Calculated properties

compound	method	remark	ΔE_c (InP relative to ZnSe) [eV]
cubic InP(110)/cubic ZnSe(110) heterostructure	hybrid DFT (HSE06)	this method missed its lab check	-0.33